Computed values

formula, symmetry, system, experiment, theory, result
monoclinic C14H9BrN4O, #12, -, -, r2SCAN+rVV10, electron DOS mass m_de 4.4 m0; conduction-band effective DOS at 300 K 2.3e+20 cm^-3; splitting between the lowest and second-lowest conduction bands 0.14 eV; hole effective mass 4.0 m0; valence band DOS mass 6.8 m0; effective DOS N_v (T = 300 K) 4.5e+20 cm^-3
MnRh, Pm-3m, -, "MnRh (tetragonal CuAu (L1_0) type, P4/mmm): ordered moment = 2.3 μB (for Mn, 77 K, neutron diffraction)", DFT (PBEsol), DOS near E_F (about ±0.4 eV) 0.782 states/eV per atom; electron spin polarization in an energy window around E_F 69.59 %; highest spin magnetic moment among all atomic sites 3.431 Bohr magnetons
PbMn2I6, C2/m, "sheet, 1 layer", -, r2SCAN+D3(BJ), cleavage energy E_cl 0.2 J/m²
chalcopyrite ZnSnN2, I-42d, at 600 K, -, DFT (r2SCAN), phonon frequency at which cumulative κ_lat reaches 50% of the total 74 cm⁻¹; phonon frequency at which cumulative κ_lat reaches 90% of the total 169 cm⁻¹